Computed values

We ran SevenNet-l3i5 (machine-learned potential) on Ta2TiCN2 in No. 40 and found that its bulk modulus is 256 GPa.
When Hf2WPd in No. 123 is calculated with r2SCAN, the bulk modulus is 170 GPa.
When Dy2Pd2In in No. 127 is calculated with r2SCAN, the bulk modulus is 95 GPa.
We ran MACE-MPA-0 (machine-learned potential) on Mg2YIn3 in No. 65 and found that its bulk modulus is 49 GPa.
We ran r2SCAN on Sc2GaN in No. 166 and found that its bulk modulus is 117 GPa.
When Ta2NbAlB8 in No. 191 is calculated with r2SCAN, the bulk modulus is 261 GPa.
We ran PET-OMat-S (machine-learned potential) on IrCoCu2Al4 in No. 35 and found that its bulk modulus is 157 GPa.
When Ni3Au3Pd2 in No. 21 is calculated with PET-OMat-S (machine-learned potential), the bulk modulus is 163 GPa.
We ran r2SCAN on CaAu4As2 in No. 166 and found that its bulk modulus is 75 GPa.
When VFe3Si2 in P-3m1 is calculated with r2SCAN, the bulk modulus is 239 GPa.
When Sc4P3 in No. 220 is calculated with r2SCAN, the bulk modulus is 105 GPa.
We ran r2SCAN on Cu6TaVS8 in No. 115 and found that its bulk modulus is 44 GPa.
We ran r2SCAN on NiPdPtGa in No. 47 and found that its bulk modulus is 201 GPa.
When TlPbBi in Imm2 is calculated with r2SCAN, the bulk modulus is 30 GPa.
We ran rev-vdW-DF2 on Sn3SSe5 in P3m1 and found that its bulk modulus is 33 GPa.
We ran r2SCAN on CaAlTeO6 in No. 163 and found that its bulk modulus is 112 GPa.
When Cu6TaNbS8 in No. 115 is calculated with r2SCAN, the bulk modulus is 43 GPa.
When Sc2Te2Se in No. 166 is calculated with r2SCAN, the bulk modulus is 24 GPa.
We ran r2SCAN on PbMo6Se8 in R-3 and found that its bulk modulus is 63 GPa.
When TlSmTe2 in R-3m is calculated with r2SCAN+rVV10, the bulk modulus is 35 GPa.
We ran r2SCAN+rVV10 on TiNb3Te3I5 in No. 8 and found that its bulk modulus is 44 GPa.
When Zr5Al2C3 in No. 166 is calculated with PET-OMAD-S (machine-learned potential), the bulk modulus is 124 GPa.
When SrLaIn6 in P4/mmm is calculated with r2SCAN, the bulk modulus is 45 GPa.
When Nb2Fe3Mo in No. 166 is calculated with PBEsol, the bulk modulus is 258 GPa.